DFT results

[r²SCAN+rVV10] Ba2CuSb (Fm-3m): conventional cell volume = 546.4 Å³, number of formula units Z = 4
[GGA-PBEsol] SiSn (#25): conventional cell volume (8 atoms) = 214.2 Å³